compound; space group; method; result
wurtzite HgTe; -; r2SCAN; volume of the conventional unit cell (Z = 2) 142.5 Å³
CuPt-ordered GaAlAs2; R3m; GFN1-xTB (tight binding); "conventional cell volume (hexagonal axes) 273.9 Å³; number of formula units Z 3"
CeRu2Si2; I4/mmm; rVV10; "unit cell volume 174.7 Å³; number of atoms in the cell 10"
Rb2IF5; P-1; r2SCAN; "unit cell volume (Z = 1) 177.0 Å³; volume per atom 22.12 Å³"
Ge2Te3; F222; r2SCAN+rVV10; volume of the conventional unit cell (80 atoms) 2708 Å³
NaOCN; R3m; r2SCAN; "unit cell volume (hexagonal axes) 165.7 Å³; number of formula units Z 3"
Tm3O4F; C2/m; r2SCAN; conventional cell volume (Z = 4) 449.3 Å³
WOCl3; P42/n; r2SCAN+rVV10; "unit cell volume 867.6 Å³; number of atoms in the cell 40"
HfW2ZrSi4; Pm; r2SCAN+SOC; "unit-cell volume 125.3 Å³; number of atoms in the cell 8; volume per atom 15.67 Å³"
Na2MnCr2Se6; C2/m; r2SCAN; unit-cell volume (Z = 2) 488.8 Å³
FrBaF3; Pm-3m; OFR2; conventional cell volume (5 atoms) 125.9 Å³
CuCd2InS4; I-4; HSE06; "conventional cell volume (Z = 2) 375.2 Å³; volume per atom 23.45 Å³"